Computed values

[r2SCAN + spin-orbit coupling] Ba₃GeO [Pnma], CB electrons (remark: The undoped crystal's own electrons and holes change the coefficient by 10 μV/K or more up to 10¹⁸ per cm³ at 600 K and up to 10¹⁹ at 900 K, and the second set's often at heavier doping and lower temperature too. Those values hang on the gap, and on giving electrons and holes the same relaxation time. r2SCAN usually makes a gap too narrow. HSE06 gives these bands a gap of 0.57 eV): maximum S²σ/τ at 300 K = 5.5 ×10¹⁰ W/(m K² s), maximum S²σ/τ at 600 K = 18 ×10¹⁰ W/(m K² s), maximum S²σ/τ at 900 K = 31 ×10¹⁰ W/(m K² s)